Computed values

Within r2SCAN+U, orthorhombic Sr3VO5 (#54) is found to have a volume of the conventional unit cell of 1020 Å³, a number of atoms in the cell of 72 and a volume per atom of 14.17 Å³.
Within DFT-LDA, ScVC2 (R-3m) is found to have a unit cell volume (hexagonal axes) of 119.9 Å³, a number of atoms in the cell of 12 and a volume per atom of 9.992 Å³.
hexagonal BaHfNi4Al6 (#191) was studied in DFT (PBEsol), where its cell volume (12 atoms) equals 190.9 Å³.
Within r2SCAN+rVV10, trigonal CdAlBr4 (#147) is found to have a unit cell volume of 370.2 Å³, a number of atoms in the cell of 12 and a volume per atom of 30.85 Å³.
monoclinic BiInSb2S6 (#8) was studied in r2SCAN+D3(BJ), where its unit-cell volume (Z = 2) equals 490.5 Å³ and its volume per atom equals 24.52 Å³.
tetragonal Sc4Pd3 (#139) was studied in r2SCAN meta-GGA, where its cell volume equals 264.0 Å³ and its number of formula units Z equals 2.
Within r2SCAN meta-GGA, hexagonal TaWNi3Ir3 (#187) is found to have a unit-cell volume of 107.6 Å³, a number of formula units Z of 1 and a volume per atom of 13.45 Å³.
Within r2SCAN meta-GGA, hexagonal KTaN2 (#194) is found to have a cell volume V (8 atoms) of 109.3 Å³.
tetragonal Co3Cu (#139) was studied in EAM (force field), where its volume of the unit cell equals 90.31 Å³ and its number of formula units Z equals 2.
rhombohedral InS (#160) was studied in PBE+D3(BJ), where its cell volume V (hexagonal axes) equals 314.1 Å³ and its number of atoms in the cell equals 12.
Within PBE+D3(BJ), hexagonal AlSn (#187) is found to have a unit cell volume of 48.53 Å³ and a number of atoms in the cell of 2.
Within r2SCAN meta-GGA, HfVSb (I4/mmm) is found to have a conventional cell volume (Z = 4) of 231.8 Å³ and a volume per atom of 19.32 Å³.